Computed values

thortveitite-type indium pyrosilicate by PBEsol => volume of the conventional unit cell 265.2 Å³, number of atoms in the cell 22, volume per atom 12.06 Å³
AgAl4Se7 [Pmn2_1] by r2SCAN+rVV10 => cell volume 662.6 Å³, number of atoms in the cell 24
AlGaN2 [P-6m2] by PBEsol+D3(BJ) => cell volume 57.40 Å³, number of formula units Z 1
hafnium germanate (HfGeO4) [P2_12_12] by MACE-MPA-0 (machine-learned potential) => unit cell volume (Z = 2) 131.0 Å³, volume per atom 10.92 Å³
In2PBi [I-42d] by PBEsol => unit cell volume (Z = 4) 494.7 Å³, volume per atom 30.92 Å³
bismuth oxyselenide (Bi2O2Se) [Fmmm] by PBEsol => unit cell volume 364.7 Å³, number of formula units Z 4
Ga7NAs6 [R3m] by PBEsol => cell volume V (hexagonal axes) 884.5 Å³, number of formula units Z 3, volume per atom 21.06 Å³
thallium monotelluride (TlTe) [P6_3/mmc] by r2SCAN+rVV10 => cell volume (Z = 4) 294.8 Å³, volume per atom 36.85 Å³
Ga4TeSe2S [R3m] by PBE+D3(BJ) => volume of the unit cell (hexagonal axes) 598.1 Å³, number of formula units Z 3, volume per atom 24.92 Å³
Mn5Si2 [P41212] by r²SCAN => cell volume V 716.2 Å³, number of atoms in the cell 56
Ti7Pb [I4/mmm] by r²SCAN => cell volume V (Z = 2) 288.4 Å³
Ca2ScBiO6 [R-3] by HSE06 => unit-cell volume (hexagonal axes, 30 atoms) 392.7 Å³, volume per atom 13.09 Å³
Au2GaAlSe4 [I-42m] by PBEsol => cell volume V 385.4 Å³, number of atoms in the cell 16
V2MoO8 [C2/m] by HSE06 => volume of the conventional unit cell 271.3 Å³, number of atoms in the cell 22
Ba2Mo2PO5 [P4/mmm] by MACE-MPA-0 (machine-learned potential) => unit cell volume 159.3 Å³, number of atoms in the cell 10, volume per atom 15.93 Å³
BaMoV2O8 [P-3m1] by CHGNet 0.3.0 (machine-learned potential) => volume of the unit cell (Z = 1) 204.1 Å³
Na2AuAs [Cmcm] by optB88-vdW => unit cell volume 364.6 Å³, number of atoms in the cell 16, volume per atom 22.79 Å³
CoB [Pnma] by BLYP => unit-cell volume (Z = 4) 64.42 Å³, volume per atom 8.052 Å³
Sn7Ge3 [C2] by r²SCAN => volume of the conventional unit cell 625.8 Å³, number of formula units Z 2, volume per atom 31.29 Å³
MgCdZn2S4 [Amm2] by r²SCAN => volume of the conventional unit cell (16 atoms) 347.4 Å³
Ga5Sb3N7As [P3m1] by r2SCAN+rVV10 => conventional cell volume (16 atoms) 253.1 Å³
W2AlInO8 [Cm] by HSE06 => unit cell volume 259.4 Å³, number of formula units Z 2, volume per atom 10.81 Å³
Ca2MgPt3 [R-3m] by r²SCAN => unit cell volume (hexagonal axes, Z = 3) 344.0 Å³
Gd3Pd2P4 [R-3m] by r²SCAN => unit cell volume (hexagonal axes) 551.9 Å³, number of formula units Z 3